r²SCAN+rVV10 predicts that B2H6MgO7 (#86) has a net magnetic moment of 0.00 μB/formula unit.

r²SCAN gives HfTaCo2 (Cmcm) a magnetic moment of 2.90 μB/formula unit.

r²SCAN predicts that Ru3Sb2Zr2 (#160) has a net magnetic moment of 0.00 μB/formula unit.

r²SCAN predicts that La2PdSi3 (#191) has a total spin moment of 0.00 μB per formula unit.

TASK gives CrGa (#141) (remark: not the ground state) a magnetic moment of 3.29 μB per formula unit.

r²SCANh predicts that Ag8Al8Cd16S31Te (#8) has a magnetic moment per formula unit of 0.00 μB.

HSE gives Cu3O4Zn (#25) (remark: another spin order may be lower) a net magnetic moment of 3.00 μB/formula unit.

r²SCAN+rVV10 gives HfSe4Sr2 (#55) a total spin moment per formula unit of 0.00 μB.

r²SCAN gives cubic Laves phase Ir2Np a net moment of 3.58 μB/formula unit.

GGA-PBE predicts that MoSi4V (#3) has a magnetic moment of 0.00 μB/formula unit.

r²SCAN+U predicts that Tl2VO3 (Pnma) (remark: the magnetic order is undecided) has a magnetic moment per formula unit of 1.00 μB.

r²SCAN+rVV10 gives NiAs-type ScTe (P63/mmc) a total magnetic moment of 0.00 μB/formula unit.

r²SCAN predicts that Mg4CoSTe4 (I-4) (remark: another spin order may be lower) has a net moment per formula unit of 3.0 μB.

r²SCAN predicts that MoN2Ta (#62) has a total spin moment of 0.00 μB per formula unit.

GGA-PBEsol predicts that NbO4Ti (#119) has a magnetic moment of 0.56 μB/formula unit.

r²SCAN predicts that Th2CH3 (P-3m1) has a total spin moment per formula unit of 0.00 μB.